Calculated properties

At the r2SCAN meta-GGA level, BeCdSn<sub>2</sub>P<sub>4</sub> (I-4, tetragonal) shows a ρ<sub>calc</sub> of 4.44 g/cm3, an energy relative to competing phases of 28 meV/atom and a crystal binding energy relative to isolated atoms of 3.33 eV atom⁻¹.

At the r²SCAN+rVV10 level, Sn<sub>2</sub>CrTe<sub>6</sub> (C2/m, monoclinic) shows a ρ<sub>calc</sub> of 6.582 g/cm3, an average nearest-neighbour interatomic distance of 2.850 Å, a unit cell dimension a of 14.02 Å, a b of 4.151 Å, a unit-cell edge length c of 9.212 Å and a conventional unit cell angle β of 96.94 deg.

At the r²SCAN+rVV10 level, NbMoMn<sub>3</sub>P<sub>5</sub> (Pmn2<sub>1</sub>, orthorhombic) shows a ρ<sub>calc</sub> of 6.25 g/cm3, an energy relative to competing phases of 25 meV/atom, a crystal binding energy relative to isolated atoms of 4.79 eV atom⁻¹ and a N(E<sub>F</sub>) of 0.43 per eV per atom.

At the r2SCAN meta-GGA level, CoNi<sub>6</sub> (P-6m2, hexagonal) shows a ρ<sub>calc</sub> of 8.87 g/cm3, an energy relative to competing phases of 230 meV/atom, a crystal binding energy relative to isolated atoms of 4.44 eV atom⁻¹ and a N(E<sub>F</sub>) of 1.65 per eV per atom.

According to r2SCAN meta-GGA, ZrNbWN5 (C2/m) has a ρ<sub>calc</sub> of 6.78 g/cm3 and a crystal binding energy relative to isolated atoms of 6.49 eV atom⁻¹.

According to r2SCAN meta-GGA, Gd2Co7-type La<sub>2</sub>Ni<sub>7</sub> has a ρ<sub>calc</sub> of 8.67 g/cm3, an energy relative to competing phases of -1 meV/atom, a crystal binding energy relative to isolated atoms of 4.75 eV atom⁻¹ and a N(E<sub>F</sub>) of 0.66 per eV per atom. As measured, La2Ni7 (Ce2Ni7 type, P63/mmc) has a density of 8.36 g/cm³ (X-ray density, X-ray powder diffraction).

According to r2SCAN meta-GGA, Sr<sub>2</sub>AgF<sub>7</sub> (P-1, triclinic) has a ρ<sub>calc</sub> of 4.80 g/cm3, an energy relative to competing phases of 10 meV/atom and a crystal binding energy relative to isolated atoms of 4.29 eV atom⁻¹.

At the DFT (PBEsol) level, FrMnBi (P4/nmm, tetragonal) shows a ρ<sub>calc</sub> of 7.695 g/cm3, an average nearest-neighbour interatomic distance of 3.132 Å, a unit cell dimension a of 4.724 Å, a unit-cell edge length c of 9.415 Å and a mean bond length between the Bi site and its 4 nearest neighbours of 2.812 Å.

At the r2SCAN meta-GGA level, NiTe<sub>7</sub>Se<sub>8</sub>O<sub>32</sub> (P1, triclinic) shows a ρ<sub>calc</sub> of 4.73 g/cm3, an energy relative to competing phases of 30 meV/atom and a crystal binding energy relative to isolated atoms of 3.62 eV atom⁻¹.

According to r2SCAN meta-GGA, TaRh<sub>31</sub> (Pm-3m, cubic) has a ρ<sub>calc</sub> of 12.65 g/cm3, an energy relative to competing phases of 16 meV/atom, a crystal binding energy relative to isolated atoms of 5.56 eV atom⁻¹ and a N(E<sub>F</sub>) of 1.23 per eV per atom.

At the r²SCAN+rVV10 level, ordered AlSb<sub>0.5</sub>P<sub>0.5</sub> (I-42d, tetragonal) shows a ρ<sub>calc</sub> of 3.52 g/cm3, an energy relative to competing phases of 36 meV/atom and a crystal binding energy relative to isolated atoms of 3.90 eV atom⁻¹.

According to r2SCAN meta-GGA, Mn2Pb (I4/mmm) has a ρ<sub>calc</sub> of 8.69 g/cm3, a crystal binding energy relative to isolated atoms of 2.90 eV atom⁻¹ and a N(E<sub>F</sub>) of 0.384 per eV per atom.

According to r²SCAN+rVV10, Ag2InSbO6 (C2/c) has a ρ<sub>calc</sub> of 7.12 g/cm3, an energy relative to competing phases of 78 meV/atom, a crystal binding energy relative to isolated atoms of 3.96 eV atom⁻¹ and a N(E<sub>F</sub>) of 0.35 per eV per atom.

According to r²SCAN+rVV10, Li2Ba4MgIrO6F6 (I4/mmm) has a ρ<sub>calc</sub> of 6.39 g/cm3, an energy relative to competing phases of 3 meV/atom and a crystal binding energy relative to isolated atoms of 5.31 eV atom⁻¹.

At the r2SCAN meta-GGA level, Zn2Ga3Ge5 (I4/mmm) shows a ρ<sub>calc</sub> of 5.80 g/cm3, an energy relative to competing phases of 242 meV/atom, a crystal binding energy relative to isolated atoms of 2.84 eV atom⁻¹ and a N(E<sub>F</sub>) of 0.32 per eV per atom.

At the r²SCAN+rVV10 level, amorphous Si65Al18Ti11Zr6 oxide (remark: a learned potential made the glass) shows a density d of 2.64 g/cm3.